We ran r²SCAN+rVV10 on cubic ScTe8Y6 in Fm-3m, no. 225 and found that its unscreened intraband plasma energy is 3.86 eV, its lowest plasmon energy is 15.92 eV, its solar absorptance αs (opaque) is 58 %, its visible transmittance T_vis at a film thickness of 10 nm is 76 % and its mean interband ε″ (800–2500 nm) is 4.3. When orthorhombic Au6CuZn5 in Cmmm, no. 65 is calculated with r2SCAN meta-GGA, the unscreened intraband plasma energy is 9.00 eV, the minimum unscreened ħω_p over polarizations is 8.84 eV, the plasmonic FOM (−Re ε/Im ε) at 633 nm is 2.8, the solar absorptance αs (opaque) is 17 %, the visible transmittance T_vis at a film thickness of 10 nm is 42 % and the hyperbolic bandwidth is 0.00 eV. When YOs2Si2 in I4/mmm is calculated with r2SCAN meta-GGA, the unscreened intraband plasma energy is 4.77 eV, the minimum unscreened ħω_p over polarizations is 4.37 eV, the lowest plasmon energy is 20.70 eV, the solar absorptance αs (opaque) is 48 %, the visible transmittance T_vis at a film thickness of 10 nm is 45 % and the hyperbolic bandwidth is 0.00 eV. We ran r2SCAN meta-GGA on monoclinic BiIn2La8 in C2/m, no. 12 and found that its unscreened intraband plasma energy is 2.08 eV, its minimum unscreened ħω_p over polarizations is 1.89 eV, its lowest plasmon energy is 10.09 eV, its plasmonic FOM (−Re ε/Im ε) at 633 nm is 0.42, its solar absorptance αs (opaque) is 36 % and its visible transmittance T_vis at a film thickness of 10 nm is 24 %. When Mn3Ga in Fm-3m is calculated with r2SCAN meta-GGA, the unscreened intraband plasma energy is 4.39 eV, the lowest plasmon energy is 14.69 eV, the solar absorptance αs (opaque) is 51 %, the visible transmittance T_vis at a film thickness of 10 nm is 42 % and the mean interband ε″ (800–2500 nm) is 19. We ran r2SCAN meta-GGA on trigonal GeSe2Y3 in P-3m1, no. 164 and found that its unscreened intraband plasma energy is 3.94 eV, its minimum unscreened ħω_p over polarizations is 3.80 eV, its lowest plasmon energy is 16.10 eV, its solar absorptance αs (opaque) is 61 %, its visible transmittance T_vis at a film thickness of 10 nm is 45 % and its hyperbolic bandwidth is 0.00 eV. When monoclinic BiTe5Y6 in C2/m, no. 12 is calculated with r²SCAN+rVV10, the unscreened intraband plasma energy is 4.70 eV, the minimum unscreened ħω_p over polarizations is 4.46 eV, the lowest plasmon energy is 15.85 eV, the solar absorptance αs (opaque) is 49 %, the visible transmittance T_vis at a film thickness of 10 nm is 72 % and the hyperbolic bandwidth is 0.00 eV. We ran r2SCAN meta-GGA on tetragonal Ge2Rh2Tm in I4/mmm, no. 139 and found that its unscreened intraband plasma energy is 4.20 eV, its minimum unscreened ħω_p over polarizations is 3.53 eV, its lowest plasmon energy is 15.46 eV, its plasmonic FOM (−Re ε/Im ε) at 633 nm is 0.05, its solar absorptance αs (opaque) is 44 % and its visible transmittance T_vis at a film thickness of 10 nm is 29 %.